First-principles data

crystal & symmetry & case & functional & remark & result & expt. \\
\hline
YScMg3 & P-1, no. 2 & - & DFT (r2SCAN) & - & electrons per atom (filled shells, Y 4d) 2.7; band centre from the Fermi level (filled shells, Y 4d) -1.14 eV; electrons per atom (filled shells, Sc 3d) 2.1; band centre from the Fermi level (filled shells, Sc 3d) -0.91 eV & - \\
Hf2TiMo9 & Immm, no. 71 & - & DFT (r2SCAN) & - & volume 16 Å³ per atom & - \\
Zr2Cu3Ga & R-3m, no. 166 & - & PET-OMat-S (machine-learned potential) & without LO-TO splitting & highest zone-center phonon 271 cm⁻¹ & - \\
Zr6AlGe & F4132, no. 210 & - & DFT (r2SCAN) & - & magnetic moment 0.2 μB per atom & - \\
MoPd5Au2 & I4/mmm, no. 139 & - & DFT (r2SCAN) & - & plasma frequency 3.58 eV; rms Fermi velocity 3.50 ×10⁵ m/s; resistivity times mean free path 15.0 ×10⁻¹⁶ Ω m²; lowest plasma frequency 2.74 eV; highest plasma frequency 3.93 eV; resistivity times mean free path along best axis 12.7 ×10⁻¹⁶ Ω m² & - \\
β-Si3N4 & - & vacancy on the silicon sublattice adjacent to an interstitial oxygen atom & PBE0 & v_Si–O_i(-2) can rearrange into a lower defect; v_Si–O_i can rearrange into a lower defect & transition level above valence band (-2/-3) 3.45 eV & - \\
TaCrMn4 & F-43m & - & DFT (r2SCAN) & - & magnetic moment 0.0 μB per atom & - \\
B3 MgS & - & - & DFT (r2SCAN) & - & formation energy -1.6 eV per atom & MgS (Fm-3m): formation enthalpy = -347 kJ/mol, or -1.8 eV/atom (298 K) \\
K2Au2SnS4 & P-1 & Ba on K's site, site 2i at 0.21 0.19 0.58 & r2SCAN+rVV10 with HSE06 band edges & - & unpaired electrons (charge +1) 0.00; unpaired electrons (charge 0) 1; unpaired electrons (charge -1) 0.00 & - \\
YReFe2B2 & R-3m & - & DFT (r2SCAN) & - & growth of the moments for 1% more volume 0.92 % & - \\
C18H12F4MnN2O6 & P-1 & - & r2SCAN+rVV10 & - & mean Bader basin volume (N) 14.7 Å³; mean Bader basin volume (H) 4.3 Å³; mean Bader basin volume (Mn) 10.3 Å³; mean Bader basin volume (C) 8.7 Å³; mean Bader basin volume (O) 17.0 Å³; mean Bader basin volume (F) 15.5 Å³ & - \\
Cs2H2Cl3F & Fmm2, no. 42 & - & r2SCAN+rVV10 & - & hole mass (along b) 0.66 m_e; hole mass (along a) 7.8 m_e; hole mass (along c) 24 m_e & - \\